Computed values

[r2SCAN meta-GGA] orthorhombic NaV3P3O12 (100) [Ima2, #46], outermost layer half a plane of O, subsurface half a plane of NaPO2, half a plane of O and VO2: work function Φ = 5.0 eV
[rMS-RPBEl] tetragonal Ru3Ta2 (110) [I4/mmm, #139], 8.9 Å film: work function Φ = 4.4 eV
[r2SCAN+rVV10] monoclinic GaCa2GeP (100) [P21/m, #11], outermost layer CaP, subsurface Ca: work function Φ = 3.3 eV
[BEEF-vdW] orthorhombic Ir3W (100) [Pmmn, #59], 8.7 Å film: work function Φ = 5.5 eV
[HSE06 hybrid DFT] SrPdAuSn2 [P4/nmm], (100) surface, 9.3 Å film: work function Φ = 4.0 eV
[r2SCAN meta-GGA] D019 GaTi3 (0001): work function Φ = 4.2 eV
[r2SCAN meta-GGA] anti-CdI2-type tantalum hemicarbide (01-13): work function Φ = 4.1 eV
[r2SCAN meta-GGA] LaAu3Ge [Cm], (001) surface, ending in half a plane of Au over La: work function Φ = 3.6 eV